Crystal; Symmetry; Case; Method; Result; observed
CsLa(NH2)4; No. 9; -; r²SCAN; "cesium 5p occupation number per atom 6.0; occupied Cs 5p band centre relative to the VBM -7.81 eV; lanthanum 5d occupation number per atom 1.2; occupied La 5d band centre relative to the VBM -2.10 eV; lanthanum 4f occupation number per atom 0.2; occupied La 4f band centre relative to the VBM -1.12 eV"; -
CaU3P4; Cmmm; -; r²SCAN; total spin mag. moment incl. SO coupling 7.08 μB per formula unit; -
BaLa2Co; No. 166; (11-20) facet, d_slab = 6.0 Å; r²SCAN; electron work function 2.4 eV; -
CoNi2Ir; No. 10; -; r²SCAN; C46 -39.5 GPa; -
RuAl(110) on top of LaScO3(001); -; -; r2SCAN+rVV10; interface distance d_int 2.19 angstrom; -
MgCd3O4; No. 215; -; HSE; "high-frequency dielectric constant 4.00; index of refraction 2.00; refractive index anisotropy (Δn) 0.000; below-gap reflectance 0.111; electronic contribution to the polarizability 14.4 Å³ per formula unit"; -
Ca6In2O; No. 225; +2% isotropic strain within the (110) plane; r²SCAN; volume 28 Å³/atom; -
Bi5Rh2O12; No. 12; -; r²SCAN; "width of the photon-energy range with hyperbolic dispersion 0.64 eV; avg. Im ε_inter for λ from 800 to 2500 nm 9.2"; -
ordered Sr0.25Ca0.75Al2; No. 160; (0001) facet, outermost layer 3 Al, subsurface Ca, Al, Ca, 3 Al and Ca and, on the other side, outermost layer Sr, subsurface Al; r²SCAN; "avg. surface energy γ_s 0.93 J m-2; average of the principal surface stresses (mean of both faces, tension positive) 1.4 N/m"; -
beta-germanium disulfide; -; -; r2SCAN+rVV10; computed band-gap energy 2.7 eV; GeS2 (phase not stated): band gap 3.4 eV
TaWB; No. 127; -; PBEsol+SOC; computed band-gap energy 0.0 eV; -
CaAgTaS4; No. 63; -; r2SCAN+rVV10; "phonon free energy F_ph(50 K) 34 meV/atom; phonon free energy F_ph(100 K) 29 meV/atom; phonon free energy F_ph(200 K) 7 meV/atom; phonon free energy F_ph(298 K) -25 meV/atom; phonon free energy F_ph(600 K) -164 meV/atom; phonon free energy F_ph(1000 K) -407 meV/atom"; -